r2SCAN+SOC run on trigonal PdAgCsCl₆ in P312 finished: valence-band spin splitting = 6 meV, SOC-induced conduction-band spin splitting = 1 meV
DFT-HSE06 run on chalcopyrite AgInS2 in I-42d, N on S's site finished: emission FWHM at room temperature for electron capture in charge state 0 = 0.30 eV
DFT-r2SCAN run on hexagonal Mo₃WN₆ in P6₃/mcm, (112̄4) surface plane finished: surface energy γ = 2.35 J m-2
DFT-HSE06 run on MnWO4 in P2/c finished: maximum local magnetic moment = 4.20 μ_B, magnetization = 0.00 T, FM stabilisation energy against the most favourable competing order = -9 meV per magnetic atom; vs experimental value: ordered moment 4.42 μB (for Mn)
DFT-r2SCAN run on MgAg6Ga2 in C2/m finished: real relative permittivity (n² − k²) at 633 nm = -15, imaginary permittivity ε″ at 633 nm = 13
DFT-r2SCAN run on tetragonal SnPd₁₅Fe₄ in P4/mmm finished: calculated band gap = 0.00 eV
r2SCAN+rVV10 run on orthorhombic GaCa₃Sb₃ in Cmce finished: mean Bader basin volume V_Bader of Ca = 15.5 Å3, mean Bader basin volume V_Bader of Ga = 18.4 Å3, mean Bader basin volume V_Bader of Sb = 48.1 Å3
DFT-r2SCAN run on tetragonal PdNiCo₁₀Mn₈ in I4/mmm, +1.2% (001) biaxial strain finished: calculated band gap = 0.00 eV
DFT-r2SCAN run on ScAlCO in R-3m finished: heat of formation = -1.97 eV/atom
DFT-r2SCAN run on Pt7GaGe2Bi2 in I4/mmm finished: imaginary dielectric function ε_2 (interband only) at 0.5 eV = 95, imaginary dielectric function ε_2 (interband only) at 0.75 eV = 45, imaginary dielectric function ε_2 (interband only) at 1 eV = 30, imaginary dielectric function ε_2 (interband only) at 1.25 eV = 32, imaginary dielectric function ε_2 (interband only) at 1.5 eV = 27, imaginary dielectric function ε_2 (interband only) at 2 eV = 24
DFT-r2SCAN run on tetragonal CuAuNi₂ in P4mm finished: average DOS within approximately ±0.4 eV of the Fermi level = 0.783 states/eV per atom, electron spin polarization in an energy window around E_F = -60.03 %, maximum site-projected spin moment = 0.732 μ_B
r2SCAN with HSE06 band edges run on monoclinic Ir₃Si₅ in P2₁/c, substitutional Sb on the Si site (Sb_Si), 4e site at (0.45, 0.22, 0.31), most favorable growth conditions for the defect (remark: further charges may be stable) finished: formation energy with the Fermi level at midgap = 1.24 eV